Calculated properties

According to r²SCAN, Y3MgN (Pm-3m) has a total magnetic moment per formula unit of 0.00 μB.